{"compound": "LiTaSeS", "space_group": "P6₃mc", "method": "HSE06", "calculated band gap [eV]": 1.1}
{"compound": "rock-salt vanadium nitride", "system": "8 GPa", "method": "HSEsol", "calculated band gap [eV]": 0.0, "observed": "VN (NaCl type, Fm-3m) at ambient pressure: band gap = 0 eV (a metal, no gap)"}
{"compound": "SrPdGe", "space_group": "P21/c", "method": "r²SCAN", "calculated band gap [eV]": 0.0}
{"compound": "2H-YCuO₂", "system": "shear strain of +3.6% between the [112̄0] and [11̄00] directions", "method": "AM05", "calculated band gap [eV]": 2.7, "observed": "unstrained YCuO2 (phase not stated): optical gap = 3.5 eV"}
{"compound": "W₀.₉₅Pt₀.₀₅Se₂", "space_group": "P6₃/mmc", "system": "randomly mixed alloy", "method": "HSE06", "calculated band gap [eV]": 0.6}
{"compound": "MgZn₅S₆", "space_group": "C222", "method": "GW (G0W0@PBEsol)", "calculated band gap [eV]": 3.4}
{"compound": "BeHfSiO₅", "space_group": "P1", "method": "HSE06", "calculated band gap [eV]": 6.5}
{"compound": "monoclinic cobalt diarsenide", "method": "HSE06", "calculated band gap [eV]": 0.3, "observed": "band gap = 0.35 eV (thermal gap, approximate)"}
{"compound": "Ba₅AgZn₄", "space_group": "P4/mmm", "method": "GAM", "calculated band gap [eV]": 0.0}
{"compound": "Pt₂SbTe", "space_group": "R3m", "method": "r2SCAN+rVV10", "calculated band gap [eV]": 0.0}
{"compound": "Sr₃Hf₂S₇", "space_group": "I4/mmm", "system": "in the Ba₃Hf₂S₇ lattice", "method": "r2SCANh", "calculated band gap [eV]": 1.5}
{"compound": "pyrite-type silicon diarsenide", "method": "PBE", "calculated band gap [eV]": 0.0}
{"compound": "C₂₂H₁₀Cl₄N₂", "space_group": "P1̄", "system": "6 GPa", "method": "optB88-vdW", "calculated band gap [eV]": 1.3}
{"compound": "LuScNb2Si2", "space_group": "P4mm", "method": "HSE06", "calculated band gap [eV]": 0.0}
{"compound": "U₂Co₃Al", "space_group": "P6₃/mmc", "method": "r²SCAN", "calculated band gap [eV]": 0.0}
{"compound": "NbPt₂Se₆", "space_group": "C2/m", "method": "HSE06+D3(BJ)", "calculated band gap [eV]": 0.0}
{"compound": "CsCa(NO₂)₃", "space_group": "R3", "method": "HSE06", "calculated band gap [eV]": 4.7}
{"compound": "KSr₂Y₂Ge₂O₈(AsO₄)", "space_group": "I4₁/acd", "method": "HSE06", "calculated band gap [eV]": 5.0}
{"compound": "C8H2N10O9", "space_group": "Fdd2", "method": "HSE06", "calculated band gap [eV]": 3.8}
{"compound": "Ba2AgAu6Sn", "space_group": "C2/m", "method": "r²SCAN", "calculated band gap [eV]": 0.0}
{"compound": "ZrSiC2", "space_group": "P63mc", "method": "r²SCAN", "remark": "doubtful: two programs disagree under PBEsol", "calculated band gap [eV]": 1.0}
{"compound": "Ag₅Te₂Se₂", "space_group": "C2/m", "method": "r2SCAN+rVV10", "calculated band gap [eV]": 0.0}
{"compound": "Ti6O", "space_group": "P-31m", "system": "+2% uniaxial strain along [0001]", "method": "PBEsol", "calculated band gap [eV]": 0.0}
{"compound": "Na₄Tb₃BiS₈", "space_group": "R3̄m", "method": "HSE06", "remark": "4f levels left out", "calculated band gap [eV]": 3.1}